Simulation summary

- Ag2CdGeTe2Se2 [C2], (001) surface, ending in half a plane of Cd over Te, from the bulk band edges: HSE06 surface ionization energy 5.5 eV
- O3-NaTiO2 [R-3m]: r²SCAN shear modulus 84 GPa, Young's modulus 209 GPa